Calculated properties

ZnTe(110) deposited on t-ZrO2(001), coincidence cell 2
functional: r2SCAN+rVV10 with HSE06 band edges
valence band discontinuity ΔE_v (positive if higher in ZnTe): 3.59 eV
conduction band discontinuity ΔE_c (positive if higher in ZnTe): -0.0691 eV

F-43m SiGe(110) on F-43m ZnS(110)
functional: r2SCAN+rVV10 with HSE06 band edges
valence band discontinuity ΔE_v (positive if higher in SiGe): 2.25 eV
conduction band discontinuity ΔE_c (positive if higher in SiGe): -0.147 eV

GaAs(100) deposited on ZnSnP2(100), coincidence cell 2
functional: r2SCAN+rVV10 with dielectric-dependent hybrid r2SCAN band edges
remark: not checked against measurements
valence band discontinuity ΔE_v (positive if higher in GaAs): 0.25 eV
conduction band discontinuity ΔE_c (positive if higher in GaAs): -0.19 eV
experimental value: the interface of GaAs with ZnSnP2: valence band offset = 0.13 eV (in size, staggered gaps), conduction band offset = 0.03 eV (in size, staggered gaps)

Bi2Al4O9(010) deposited on Cu3NbS4(110)
functional: r2SCAN+rVV10 with HSE06 band edges
valence band discontinuity ΔE_v (positive if higher in Bi2Al4O9): -1.60 eV

GaAs(110) deposited on Ge(110)
functional: r2SCAN+rVV10 with HSE06 band edges
valence band discontinuity ΔE_v (positive if higher in GaAs): -0.58 eV
experimental value: the interface of Ge with GaAs: valence band offset = 0.55 eV (in size, film, (100) face, Ga-rich c(8x2) GaAs substrate, 22 A epitaxial Ge, XPS)

La2O2S(01-11) deposited on LaSF(101), coincidence cell 2
functional: r2SCAN+rVV10 with HSE06 band edges
valence band discontinuity ΔE_v (positive if higher in La2O2S): -0.466 eV
conduction band discontinuity ΔE_c (positive if higher in La2O2S): 1.26 eV

Rb2PbCl6(111) deposited on Li2CeN2(0001)
functional: r2SCAN+rVV10 with HSE06 band edges
valence band discontinuity ΔE_v (positive if higher in Rb2PbCl6): -1.47 eV
conduction band discontinuity ΔE_c (positive if higher in Rb2PbCl6): -1.87 eV

cubic GeTe(110) deposited on HfS3(001)
functional: r2SCAN+rVV10 with HSE06 band edges
valence band discontinuity ΔE_v (positive if higher in GeTe): 1.92 eV
conduction band discontinuity ΔE_c (positive if higher in GeTe): 0.261 eV